First-principles data

We ran DFT (LDA) on EuPt (space group P63/mmc) (remark: another spin order may be lower) and found that its total magnetic moment is 6.88 μB/formula unit.

We ran PBEsol+SOC on FeCo<sub>2</sub>Sn<sub>4</sub> (space group I4/mmm, No. 139) (remark: another spin order may be lower) and found that its total spin moment is 1.87 μB per formula unit.